At the HSE06 hybrid DFT level, tetragonal Ti3HfN2 (space group P4mm) ([001] axis strained uniaxially by +2.25%) shows a mean atomic volume of 13.0 Å³ per atom.
At the HSE06 hybrid DFT level, tetragonal TiLa5Se4 (space group I4/m) shows a calculated band gap of 0.00 eV.
According to r2SCAN meta-GGA, tetragonal aluminum arsenate (space group I41md) has a distance to the convex hull of 22 meV atom⁻¹, a cohesive energy of 5.12 eV/atom and a ρ of 5.12 g cm⁻³. Experiment gives AlAsO4 (alarsite, P3121) a density of 3.32 g/cm³.
According to r2SCAN+rVV10, tetragonal Bi4Au2Ba (space group P42/mnm) has an absolute value of eQV_zz/h at the bismuth nucleus of 346 MHz and a highest Bi NQR frequency of 56.9 MHz.
According to r2SCAN with HSE06 band edges, a missing S atom in orthorhombic silver thiogallate (4a position (0.1, 0.14, 0.61), optimal growth conditions for forming this defect) has a formation energy with the Fermi level at midgap of 1.75 eV.
According to HSE06 hybrid DFT, Ga on the Sn site neighboring Zn on the Sn site in rutile tin dioxide (remark: the host may rearrange around Ga_Sn–Zn_Sn(-1)) has a magnetic moment (q = -1) of 0 μB.
At the r2SCAN with HSE06 band edges level, N on the O site in rutile germania (space group P42/mnm) (under the most favorable growth conditions for the defect) shows a formation energy with the Fermi level at midgap of 2.59 eV.
At the r2SCAN+rVV10 level, Pb2ReF8 (space group P-1) shows a magnetic transition temperature from mean-field theory (MFT) of 6.3 K, a Weiss temperature of -6.8 K, a magnon bandwidth of 1.2 meV, a maximum spin-wave velocity of 0.75 km/s and a minimum spin-wave velocity of 0.09 km/s.
According to RPBE, a (20-1)-oriented monoclinic MoZrSb4 surface (space group Cm) has a ΔE_H (RPBE) of -0.063 eV, a ΔE_ads(CO) at the RPBE level of -1.01 eV and a RPBE adsorption energy difference ΔE_H − ΔE_CO of 0.95 eV.
At the r2SCAN+rVV10 level, cubic AlAg2IO6 (space group Fm-3m) shows a ρ of 7.15 g cm⁻³, an energy above the convex hull of competing phases of 175 meV atom⁻¹ and a cohesive energy of 3.77 eV/atom.
According to DFT (PBEsol), a (100) film of Ba2SrS3 (about 11 Å thick ({110} on the underlying cubic axes), with Pb for the outermost Ba) has an IP of 4.79 eV.
According to r2SCAN+U+rVV10, orthorhombic AuNiCs2O4 (space group Fdd2) has a ΔE_f of -0.98 eV/atom.
At the r2SCAN meta-GGA level, orthorhombic Pd3B (space group Pnma) (T = 300 K) shows a force from third-order IFCs as % of that from second-order IFCs at classical thermal displacements of 20, a percent 4-phonon contribution to τ⁻¹ of heat-carrying phonons of 7 and a coherence contribution to lattice thermal conductivity in percent of 10.
According to r2SCAN meta-GGA, tetragonal UAsSe (space group P4/nmm) has a density of states N(E) averaged over approximately E_F ± 0.2 eV of 0.689 states/eV per atom, a spin polarization ratio near the Fermi energy of 80.74 %, a G_Hill of 49.44 GPa, a Hill Young's modulus E_H of 123.8 GPa, an elastic modulus C11 of 147.8 GPa and an elastic modulus C12 of 67.23 GPa.
According to r2SCAN+rVV10, C17H11LaO11 (space group P-1) has a C11 of 76.0 GPa, a C12 of 21.4 GPa, a C13 of 13.2 GPa, a C22 of 20.4 GPa, a C23 of 19.3 GPa and a C33 of 38.4 GPa.
According to r2SCAN meta-GGA, tetragonal CaCs2H4 (space group I4/mmm) (T = 300 K) has a κ_L along a of 4.5 W/(m K), a lattice thermal conductivity along [010] of 4.5 W/(m K) and a c-axis lattice thermal conductivity of 1.9 W/(m K).